hybrid DFT (HSE06) gives HfNb4S8 (space group P6_3/mmc) a theoretical band gap of 0.38 eV.